DFT results

r²SCAN predicts that P3Tc2(100) surface [C2/m, monoclinic] (top layer P, then P and P) has an outward shift δz of outer P atoms with respect to mid-slab of 0.15 angstrom.

r²SCAN gives ScIrSi2 [Pnma] a bare Drude plasma energy of 2.54 eV, a minimum unscreened plasma energy over polarizations of 1.14 eV, a lowest plasmon frequency of 19.89 eV, a solar absorptance of an opaque sample of 52 %, a daylight transmittance of a 10 nm film of 20 % and a width of the hyperbolic frequency range of 0.05 eV.

MACE-MPA-0+D3(BJ) (machine-learned potential) gives LiTlO [R-3m] a min. optical phonon freq. at Γ (imag. as negative) of 31.95 1/cm.

r²SCAN gives Mn2NdSi2 [I4/mmm, tetragonal] an ε′(633 nm) of 13 and an imaginary part of the dielectric function at 633 nm of 16.

HISS predicts that a substitutional Zn impurity at the Al site in G-phase Al12Mn (1 in 24) has a DOS within ~0.4 eV of E_F of 0.232 states/eV per atom.

r²SCAN predicts that NbSbTa [P4/nmm, tetragonal] has a shear modulus G of 53 GPa and a Young modulus of 131 GPa.

AM05 gives a neutral Al monovacancy (site 5 of 5) in Al5As2Sb3 [R3m, rhombohedral] (40-atom cell) a maximum site-projected spin moment of 0.231 μB.

r²SCAN gives EuMnOTe2 [C2/m, monoclinic] a principal EFG component V_zz at the O site of 4.63 ×10²¹ V/m², an EFG asymmetry (O) of 0.03, an absolute value of eQV_zz/h at the oxygen nucleus of 2.87 MHz and a highest zero-field quadrupole resonance frequency of the O nuclei of 0.859 MHz.